r2SCAN meta-GGA predicts that rock salt americium monoxide (remark: the magnetic order is undecided) has a maximum magnetic moment on an individual atom of 6.02 μB, a saturation magnetic polarisation J_s of 0.00 T, a magnitude of the spin polarization at the Fermi level of 0.00 % and a magnetic energy difference ΔE = E_other − E_FM (lowest-energy other order) of -3 meV per magnetic atom.

r2SCAN meta-GGA predicts that In3ZrSc5 in P63/mcm has a saturation magnetic polarisation J_s of 0.089 T and a degree of spin polarisation at the Fermi energy of 73 %.

r2SCAN+rVV10 gives amorphous (TiO2)0.83(Bi2O3)0.17 (remark: a learned potential made the glass; this method failed its lab check; its conductivities tend to be low) a 600 K thermal conductivity by the Allen-Feldman (AF) method of 1.07 W/m·K.

r2SCAN+SOC predicts that S substituting for As in Pb2AsI in R3m (1 in 7) has a DOS within ~0.4 eV of E_F of 0.212 states/eV per atom.